{"formula": "monoclinic Pd5Se2 (palladium selenide)", "sg": "C2/c, No. 15", "xc": "DFT (r2SCAN)", "net magnetic moment [μB/formula unit]": 0.00}